First-principles data

r2SCAN run on Fe₄WNb (P6₃mc, #186) finished: ΔEf = 0.06 eV atom⁻¹
r2SCAN run on Ga3AlN2Sb2 (R3m) finished: lowest zone-center optical phonon frequency (negative if imaginary) = 37.87 1/cm
r2SCAN run on TaScCd₂O₆ (P2₁/c, #14) finished: convex hull distance ΔE_hull = 0.0 meV/atom, cohesive energy per atom = 5.71 eV atom⁻¹, crystallographic density Dx = 7.59 g/cm³, energy of formation including the spin-orbit interaction = -2.593 eV atom⁻¹
r²SCAN+rVV10 run on CuAgBrCl₂ (P1̄, #2) finished: electron effective mass = 16.00 mₑ
r²SCAN+rVV10 with HSE06 band edges run on face-centered cubic Pt (100)/cubic CsPbCl₃ (100) contact (remark: this method failed a lab check: a barrier's change between two metals on one substrate) finished: hole Schottky barrier = 0.115 eV
r2SCAN run on NbY₆O₁₂ (R3̄, #148), V(Nb)[0] center, Nb-rich conditions finished: unrelaxed formation energy E_f = 18.67 eV
r2SCAN run on Zn₂CaSr₂ (P4/mbm, #127) finished: average imaginary part of the interband relative permittivity (800–2500 nm) = 35
rVV10 run on PtS₂Cl₂ (C2/m, #12), uniaxial strain ε = +2.4% along [010] finished: lowest zone-center optical phonon frequency (negative if imaginary) = 97.24 1/cm